DFT-PBE predicts that LiNi₂Cl₆ (Fdd2) has a unit cell volume (Z = 8) of 1528 Å³. PET-OMat-S (machine-learned potential) gives CoAl (cobalt aluminide) (P6₃/mmc) a unit-cell volume of 49.39 Å³ and a number of formula units Z of 2. PET-OMAD-S (machine-learned potential) gives CsSnBr₃ (cesium tin bromide) (R3̄c) a unit-cell volume (hexagonal axes) of 1132 Å³ and a number of atoms in the cell of 30. DFT-HSE06 predicts that MgLaSn (P6₃/mmc) has a volume of the conventional unit cell of 165.8 Å³, a number of formula units Z of 2 and a volume per atom of 27.64 Å³. DFT-r2SCAN predicts that CaIr₂Ge₂ (I4/mmm) has a volume of the unit cell of 179.2 Å³ and a number of formula units Z of 2. r2SCANh predicts that Ca₈Ti₁₅SiO₄₀ (Cm) has a unit cell volume (128 atoms) of 1617 Å³. DFT-r2SCAN predicts that Cs₃RbRe₂O₈ (C2/m) has a cell volume V of 634.2 Å³ and a number of formula units Z of 2. PET-OMAD-S (machine-learned potential) predicts that SnHfO₃ (P2₁/m) has a cell volume V (Z = 2) of 141.7 Å³. BEEF-vdW predicts that CuGaI₄ (C2) has a unit-cell volume of 494.8 Å³ and a number of atoms in the cell of 12. optB88-vdW gives ordered Cd₀.₅Hg₀.₅S (Pmc2₁) a unit cell volume of 213.2 Å³, a number of atoms in the cell of 8 and a volume per atom of 26.66 Å³. EAM (force field) predicts that Fe2Pd8Al (C2/m) has a cell volume V of 315.5 Å³ and a number of atoms in the cell of 22. DFT-r2SCAN predicts that Sc₄NiGa₁₂ (Im3̄m) has a conventional cell volume of 562.0 Å³ and a number of atoms in the cell of 34. DFT-r2SCAN gives CsGaP₂ (Cmme) a cell volume V (16 atoms) of 447.2 Å³. r2SCAN+D3(BJ)-ATM+SOC predicts that BaGaAlSe₄ (P4/nbm) has a cell volume (14 atoms) of 402.2 Å³. HSE06+D3 predicts that Rb2SnO3 (Cmcm) has a cell volume V of 441.8 Å³ and a number of formula units Z of 4. DFT-HSE06 predicts that Nb2VCr (C2) has a cell volume of 121.0 Å³ and a number of formula units Z of 2.